Simulation summary

According to r2SCAN+SOC, hole carriers in GaMg$_{2}$AgSe$_{4}$ in I$\bar{4}$2m has a Seebeck coefficient at 300 K (doping 1e+18 per cm³) of 626 μV/K, a Seebeck coefficient at 300 K (doping 1e+19 per cm³) of 431 μV/K, a Seebeck coefficient at 300 K (doping 1e+20 per cm³) of 259 μV/K and a Seebeck coefficient at 300 K (doping 1e+21 per cm³) of 124 μV/K.
According to r2SCAN+rVV10, TbKGeS$_{4}$ in P2$_{1}$ (T/K = 300) has a lattice thermal conductivity of 1.1 W/(m K), an isotopically pure lattice thermal conductivity of 1.2 W/(m K), a lattice thermal conductivity in 100 nm grains of 0.89 W/(m K), a lattice thermal diffusivity of 0.75 mm²/s, an isochoric heat capacity of 1.52 MJ/(m³ K) and a heat capacity weighted anharmonic linewidth percent of frequency of 3.0.
At the DFT (r2SCAN) level, HgAsP in P1 shows an electron mass (at 4° from c) of 0.16 m_e, an electron mass (at 4° from [1−10]) of 0.45 m_e and an electron mass (at 23° from [110]) of 1.5 m_e.
At the Boltzmann equation in r2SCAN level, ordered HgSe$_{0.5}$S$_{0.5}$ in I$\bar{4}$2d (temperature: 300) shows a mean width of the phonons, as a share of their frequency, at 300 K by the Boltzmann equation in r2SCAN of 13.24 %.
At the DFT-LDA level, In$_{4}$Sb$_{3}$Se in Pmm2 shows a formation energy of -0.1 eV/atom.
At the r2SCAN+rVV10 level, CoTh2Br2 in C2/m shows a mean Bader basin volume (Co) of 22.2 Å³, a mean Bader basin volume (Th) of 24.2 Å³ and a mean Bader basin volume (Br) of 36.0 Å³.
According to DFT (r2SCAN), Cu$_{4}$PtMn in C2/m has a resistivity times mean free path along worst axis of 16.4 ×10⁻¹⁶ Ω m².
According to DFT (r2SCAN), NaAm3Ti2Sb2O14 in C2/m has an electron density of states mass of 4.6 m_e, an effective density of conduction states at 300 K of 2.4e+20 per cm³, a distance to the next conduction band of its spin of 0.01 eV, a distance to the conduction bottom of the other spin of 0.19 eV, a hole mass of 5.0 m_e and a hole density of states mass of 3.2 m_e.
At the r2SCAN+SOC level, electrons as charge carriers in tetragonal cesium azide shows a Seebeck coefficient at 600 K (doping 1e+18 per cm³) of -677 μV/K, a Seebeck coefficient at 600 K (doping 1e+19 per cm³) of -480 μV/K, a Seebeck coefficient at 600 K (doping 1e+20 per cm³) of -290 μV/K and a Seebeck coefficient at 600 K (doping 1e+21 per cm³) of -130 μV/K.
At the r2SCAN+SOC level, SnPbCl$_{4}$ in P2$_{1}$/c shows a valence spin splitting of 0.00 meV, a valence spin splitting coefficient α of 0.00 eV Å, a conduction spin splitting of 0.00 meV and a conduction spin splitting coefficient α of 0.00 eV Å.
According to DFT (r2SCAN), ZrCuS$_{3}$ in P2$_{1}$/m has a quadrupole coupling size (Zr) of 18.0 MHz and a highest NQR line (Zr) of 5.30 MHz.
According to DFT (r2SCAN), ordered Ge$_{0.5}$Si$_{0.5}$O$_{2}$ in I4$_{1}$md ([110] axis strained uniaxially by +2%) has a volume of 9 Å³/atom.
At the DFT (r2SCAN) level, Au$_{2}$PtPd$_{3}$ in Cmmm shows a computed band gap with spin-orbit coupling of 0.00 eV.
At the r2SCAN+rVV10 level, Sr$_{3}$KBr$_{7}$ in Cmcm shows an energy above hull of 84 meV/atom, a cohesive energy of 3.83 eV/atom and a density of 3.60 g/cm³.
According to r2SCAN+rVV10, Ba$_{6}$Ge$_{2}$ON in Fm$\bar{3}$m has an interband ε2 (3 eV) of 8.7 and an interband ε2 (5 eV) of 4.4.
According to r2SCAN+rVV10, monolayer antimony telluride in contact with copper(111) has a unrelaxed work of separation of 1.184 J/m², a spacing of 2.31 Å, a work function of the contact of 5.052 eV and a change of vacuum level on adding the sheet of -0.753 eV.
At the r2SCAN shifted to the HSE06 gap level, ZnCu$_{2}$O$_{4}$ in P$\bar{1}$ shows a refractive index at 589 nm (at 9° from a) of 3.12, a refractive index at 589 nm (nearly perpendicular to the ac plane) of 3.73 and a refractive index at 589 nm (nearly perpendicular to the ab plane) of 3.87.
According to r2SCAN+rVV10 with HSE06 band edges, hexagonal sodium phosphide (10$\bar{1}$0) deposited on cubic boron phosphide (110) has a valence offset (film less substrate) of 0.38 eV and a conduction offset (film less substrate) of -0.41 eV.
At the DFT (r2SCAN) level, Ga$_{3}$ZnAg$_{2}$ in C2/m shows an elastic constant (C46) of -9.3 GPa.
At the DFT (r2SCAN) level, Sn$_{4}$Au$_{3}$PtLa$_{2}$ in P$\bar{4}$m2 shows a volume of 24 Å³/atom.
At the DFT (r2SCAN) level, Ga$_{2}$Cd$_{3}$HgY$_{3}$ in P$\bar{6}$2m shows a mean Bader charge (Y) of 1.61 e, a mean Bader charge (Hg) of -1.13 e, a mean Bader charge (Cd) of -0.35 e and a mean Bader charge (Ga) of -1.33 e.
At the DFT (PBEsol) level, Ag$_{8}$Ta in I4/mmm ((001) plane strained biaxially by +1.6%) shows a strain normal to the (001) plane of -2.762 %.
At the DFT (r2SCAN) level, SnGaY in I4$_{1}$md shows a wavelength (dip in reflectance) of 480 nm and a reflectance (dip in reflectance) of 45 %.
According to DFT (r2SCAN), Cu$_{2}$Ni$_{15}$Sr$_{2}$ in R$\bar{3}$m has a magnetisation of 0.40 T and a spin polarisation at Fermi level of -70 %.